| Compound | Symmetry | System | Theory | Result |
|---|---|---|---|---|
| CaCo4P2 | P42/mnm | Y substituting for Ca, 1 in 4 | r²SCAN | near-Fermi-level density of states (DOS, window half-width ≈ 0.4 eV) 0.868 states/eV per atom |
| MgAlIn2 | I-4m2 | (001)-plane biaxial strain: +3%, cell clamped out of plane | PBEsol | lowest zone-center optical phonon frequency (negative if imaginary) 76.36 cm-1 |